Simulation summary

We ran HSE on AcP (actinium phosphide) in Fm-3m and found that its cell volume V is 249.0 Å³ and its number of atoms in the cell is 8.
We ran r²SCAN+rVV10 on In2VTe4 in P-3m1 and found that its cell volume (Z = 1) is 230.7 Å³.
We ran GGA-PBEsol on MgLi2In in Fm-3m and found that its unit-cell volume (Z = 4) is 291.3 Å³ and its volume per atom is 18.21 Å³.
When Sn2SSe in Pmm2 is calculated with SevenNet-0 (machine-learned potential), the unit cell volume is 107.9 Å³ and the number of formula units Z is 1.
We ran r²SCAN on Zn3Al in Pm-3m and found that its cell volume V (4 atoms) is 59.40 Å³.
When Sn3GeO8 in C2/m is calculated with MACE-MPA-0 (machine-learned potential), the cell volume is 283.3 Å³, the number of formula units Z is 2 and the volume per atom is 11.80 Å³.
When WNbZrSnS8 in P-1 is calculated with SevenNet-l3i5 (machine-learned potential), the cell volume (12 atoms) is 267.4 Å³.
We ran r²SCAN on TaAuZn2 in Cmmm and found that its volume of the conventional unit cell (8 atoms) is 125.6 Å³ and its volume per atom is 15.70 Å³.
We ran r²SCAN+rVV10 on CsKLi2Te2 in P4mm and found that its volume of the unit cell is 196.0 Å³ and its number of formula units Z is 1.
We ran r²SCAN on Dy2Ni2Sn in P4/mbm and found that its unit cell volume (Z = 2) is 194.4 Å³.
When ZnCd3Hg6S4Te6 in Pm is calculated with r²SCAN, the unit cell volume is 613.6 Å³ and the number of formula units Z is 1.
We ran rev-vdW-DF2 on CaH2S2 in P-3m1 and found that its cell volume V (5 atoms) is 95.55 Å³ and its volume per atom is 19.11 Å³.
We ran GGA-PBE on Pd6Ge2Si in P-62m and found that its unit cell volume is 135.6 Å³, its number of formula units Z is 1 and its volume per atom is 15.07 Å³.
We ran PET-OMat-S (machine-learned potential) on Ru4CoAl5 in P4/mmm and found that its conventional cell volume is 132.2 Å³, its number of formula units Z is 1 and its volume per atom is 13.22 Å³.
When CdZn2S2Se in Imm2 is calculated with Stillinger-Weber (force field), the unit cell volume (Z = 2) is 269.1 Å³ and the volume per atom is 22.43 Å³.
We ran r²SCAN on Na5InS4 in P21212 and found that its unit cell volume is 487.2 Å³ and its number of atoms in the cell is 20.
When Sc2Ni9Ga in P4/mmm is calculated with GGA-PBEsol, the cell volume is 141.5 Å³ and the number of atoms in the cell is 12.
When Na2MnAlH6 in Fm-3m is calculated with r²SCAN, the unit cell volume is 400.8 Å³ and the number of atoms in the cell is 40.
We ran r²SCANh on Ga2SnTe in I-42d and found that its volume of the conventional unit cell is 475.0 Å³ and its number of formula units Z is 4.
When PbHg2I6 in P1 is calculated with optB86b-vdW, the unit cell volume (9 atoms) is 370.2 Å³.
When L12 PtFe3 in Pm-3m is calculated with GGA-PBE, the volume of the unit cell (4 atoms) is 52.08 Å³.
When TiTaNbC3 in Pm is calculated with GGA-PBEsol, the volume of the unit cell is 127.9 Å³ and the number of formula units Z is 2.
We ran r²SCAN on Na2TiO3 in C2/c and found that its unit cell volume is 317.8 Å³, its number of formula units Z is 4 and its volume per atom is 13.24 Å³.
When CuAl in P6/mmm is calculated with HSE, the unit cell volume is 91.18 Å³ and the number of formula units Z is 3.
We ran GGA-PBEsol on MgZrPd2 in P63/mmc and found that its unit cell volume is 140.2 Å³, its number of formula units Z is 2 and its volume per atom is 17.52 Å³.
When Ni5PdSi3 in Amm2 is calculated with GGA-PBEsol, the volume of the unit cell is 203.7 Å³, the number of atoms in the cell is 18 and the volume per atom is 11.32 Å³.
We ran PET-OMat-S (machine-learned potential) on ZrTiO4 (zirconium titanate) in P63mc and found that its volume of the conventional unit cell is 334.7 Å³ and its number of atoms in the cell is 12.
When HfVN2 in R3m is calculated with PET-OMat-S (machine-learned potential), the unit-cell volume (hexagonal axes) is 154.6 Å³ and the number of formula units Z is 3.
When TaWO4 in Cmmm is calculated with GGA-PBEsol, the unit cell volume (Z = 2) is 135.6 Å³.
When Y2CuAgSn in Pm is calculated with r²SCAN+D3(BJ)-ATM, the conventional cell volume is 111.0 Å³, the number of atoms in the cell is 5 and the volume per atom is 22.21 Å³.
We ran GGA-PBEsol on GaAl4As3Sb2 in R3m and found that its conventional cell volume (hexagonal axes) is 755.4 Å³ and its number of atoms in the cell is 30.
We ran r²SCAN+SOC on ZrV2Ga4 in I4/mmm and found that its volume of the unit cell (Z = 2) is 213.4 Å³ and its volume per atom is 15.25 Å³.